Calculated properties

With r²SCAN+U, we obtain for monoclinic CrMgAs₂O₇ [P2₁/c] an energy above the convex hull of 108 meV/atom and a density of 4.14 g/cm3.
With r²SCAN+rVV10, we obtain for rhombohedral AgNa₄Br₅ [R3̄m] an energy above the convex hull of 6 meV/atom, a cohesive energy per atom of 3.03 eV per atom and a density of 3.95 g/cm3.
Calculations on trigonal RhFeBaO₆ [P312] with r²SCAN+U yield an energy above the convex hull of 84 meV/atom and a density of 5.11 g/cm3.
Calculations on triclinic PdTl₄P₂S₈ [P1̄] with r²SCAN+rVV10 yield an energy above the convex hull of 0.0 meV/atom, a cohesive energy per atom of 3.53 eV per atom, a density of 5.56 g/cm3 and a ΔH_f (incl. SOC) of -0.453 eV per atom.
With r²SCAN+U, we obtain for monoclinic VP₃O₉ [Cc] an energy above the convex hull of 7 meV/atom and a density of 2.95 g/cm3.
With r2SCAN, we obtain for trigonal IrLaF₆ [P3̄1c] an energy above the convex hull of 92 meV/atom, a cohesive energy per atom of 4.97 eV per atom, a density of 5.85 g/cm3 and a ΔH_f (incl. SOC) of -2.946 eV per atom.
Calculations on orthorhombic Al₂BeO₄ [Pnma] with r2SCAN yield an energy above the convex hull of 0.0 meV/atom, a cohesive energy per atom of 6.42 eV per atom and a density of 3.71 g/cm3. Experiment gives it a density of 3.73 g/cm³ (chrysoberyl).
Calculations on rhombohedral Y₃CeRb₃Se₈ [R3̄m] with r²SCAN+rVV10 yield an energy above the convex hull of 26 meV/atom, a cohesive energy per atom of 4.76 eV per atom and a density of 4.46 g/cm3.
Calculations on monoclinic Mn₃RbO₈ [C2/m] with r²SCAN+U yield an energy above the convex hull of 218 meV/atom and a density of 3.62 g/cm3.
With r2SCAN, we obtain for monoclinic YK₂RbF₆ [P2₁/c] an energy above the convex hull of 28 meV/atom, a cohesive energy per atom of 4.75 eV per atom and a density of 3.12 g/cm3.
Calculations on orthorhombic Fe₄O₅ [Cmcm] with r²SCAN+U yield an energy above the convex hull of 68 meV/atom and a density of 5.58 g/cm3.
With r²SCAN+U, we obtain for monoclinic Fe₂ZnK₃F₉ [C2] an energy above the convex hull of 2 meV/atom and a density of 3.75 g/cm3.